Calculated properties

Q: What does r2SCAN give for CuAl in Pmma, no. 51?
A: The Cu 3d orbital occupancy per atom is 9.7, the copper 3d band centre (filled states only, Fermi level at zero) is -4.40 eV, the Al 3p orbital occupancy per atom is 2.6 and the aluminum 3p band centre (filled states only, Fermi level at zero) is -4.78 eV.

Q: What does r2SCAN+rVV10 give for C13H12AgN3S2 in P-1, no. 2?
A: The H 1s orbital occupancy per atom is 0.7, the occupied H 1s band centre relative to the VBM is -6.39 eV, the S 3p orbital occupancy per atom is 4.2 and the occupied S 3p band centre relative to the VBM is -2.82 eV.

Task: estimate the r2SCAN result for Pd2Pt2SeS3 in P-4m2.
Answer: Pd 4d orbital occupancy per atom 9.0, palladium 4d band centre (filled states only, Fermi level at zero) -2.62 eV, Pt 5d orbital occupancy per atom 8.7, platinum 5d band centre (filled states only, Fermi level at zero) -2.69 eV, Se 4p orbital occupancy per atom 4.4 and selenium 4p band centre (filled states only, Fermi level at zero) -3.45 eV

Q: What does r2SCAN+rVV10 give for K2YGaBr6 in R3?
A: The K 3p orbital occupancy per atom is 6.0, the occupied K 3p band centre relative to the VBM is -12.84 eV, the Y 4d orbital occupancy per atom is 1.7, the Ga 4s orbital occupancy per atom is 1.9, the occupied Ga 4s band centre relative to the VBM is -2.82 eV and the Ga 4p orbital occupancy per atom is 0.9.

Task: estimate the r2SCAN result for VRh4Zn2In in P4/mmm, no. 123.
Answer: V 3d orbital occupancy per atom 3.7, vanadium 3d band centre (filled states only, Fermi level at zero) -2.93 eV, Rh 4d orbital occupancy per atom 8.5, rhodium 4d band centre (filled states only, Fermi level at zero) -2.93 eV, Zn 3d orbital occupancy per atom 10 and zinc 3d band centre (filled states only, Fermi level at zero) -7.44 eV

Q: What does r2SCAN give for Pd4Cu3Ga2 in P-3m1?
A: The Ga 4p orbital occupancy per atom is 2.3 and the gallium 4p band centre (filled states only, Fermi level at zero) is -4.15 eV.

Task: estimate the r2SCAN+U result for praseodymium chromate(V) in I41/amd, no. 141.
Answer: Pr 5d orbital occupancy per atom 1.1, occupied Pr 5d band centre relative to the VBM -4.62 eV, Cr 3d orbital occupancy per atom 3.9, occupied Cr 3d band centre relative to the VBM -5.06 eV, O 2p orbital occupancy per atom 4.8 and occupied O 2p band centre relative to the VBM -4.04 eV

Q: What does r2SCAN give for BaIr2Ga3 in Cmcm, no. 63?
A: The Ga 4p orbital occupancy per atom is 2.3 and the gallium 4p band centre (filled states only, Fermi level at zero) is -3.59 eV.

Q: What does r2SCAN give for La4RhGa12 in Im-3m, no. 229?
A: The La 5d orbital occupancy per atom is 2.5, the lanthanum 5d band centre (filled states only, Fermi level at zero) is -2.44 eV, the La 4f orbital occupancy per atom is 0.2, the lanthanum 4f band centre (filled states only, Fermi level at zero) is -1.42 eV, the Rh 4d orbital occupancy per atom is 8.3 and the rhodium 4d band centre (filled states only, Fermi level at zero) is -2.33 eV.

Task: estimate the r2SCAN+rVV10 result for C15H15BF4N2 in P21, no. 4.
Answer: C 2p orbital occupancy per atom 2.8, occupied C 2p band centre relative to the VBM -4.89 eV, H 1s orbital occupancy per atom 0.6, occupied H 1s band centre relative to the VBM -5.52 eV, B 2p orbital occupancy per atom 0.8 and occupied B 2p band centre relative to the VBM -6.36 eV

Task: estimate the r2SCAN result for Ti6InSb2 in P-62m, no. 189.
Answer: Ti 3d orbital occupancy per atom 3.0, titanium 3d band centre (filled states only, Fermi level at zero) -1.32 eV, In 5s orbital occupancy per atom 1.2, indium 5s band centre (filled states only, Fermi level at zero) -6.35 eV, In 5p orbital occupancy per atom 2.8 and indium 5p band centre (filled states only, Fermi level at zero) -2.25 eV

Q: What does r2SCAN+rVV10 give for K3Ca2PaS6 in C2/m, no. 12?
A: The K 3p orbital occupancy per atom is 6.0, the occupied K 3p band centre relative to the VBM is -12.39 eV, the Pa 6d orbital occupancy per atom is 2.8, the Pa 5f orbital occupancy per atom is 1.7, the occupied Pa 5f band centre relative to the VBM is -0.59 eV and the S 3p orbital occupancy per atom is 5.0.

Task: estimate the r2SCAN+rVV10 result for KMnVTe3 in P21/m, no. 11.
Answer: K 3p orbital occupancy per atom 6.0, occupied K 3p band centre relative to the VBM -14.51 eV, Mn 3d orbital occupancy per atom 5.5, occupied Mn 3d band centre relative to the VBM -3.26 eV, V 3d orbital occupancy per atom 3.8 and occupied V 3d band centre relative to the VBM -1.52 eV

Task: estimate the r2SCAN result for SrCaGe in Pnma, no. 62.
Answer: Ge 4s orbital occupancy per atom 1.7, occupied Ge 4s band centre relative to the VBM -7.20 eV, Ge 4p orbital occupancy per atom 4.5 and occupied Ge 4p band centre relative to the VBM -0.90 eV

Task: estimate the r2SCAN result for RhSb in P63/mmc, no. 194.
Answer: Rh 4d orbital occupancy per atom 8.5, rhodium 4d band centre (filled states only, Fermi level at zero) -2.86 eV, Sb 5s orbital occupancy per atom 1.6, antimony 5s band centre (filled states only, Fermi level at zero) -10.17 eV, Sb 5p orbital occupancy per atom 3.2 and antimony 5p band centre (filled states only, Fermi level at zero) -4.07 eV

Q: What does r2SCAN+rVV10 give for SrCaPdAl in R3m, no. 160?
A: The Pd 4d orbital occupancy per atom is 9.5, the palladium 4d band centre (filled states only, Fermi level at zero) is -3.48 eV, the Al 3p orbital occupancy per atom is 2.6 and the aluminum 3p band centre (filled states only, Fermi level at zero) is -2.10 eV.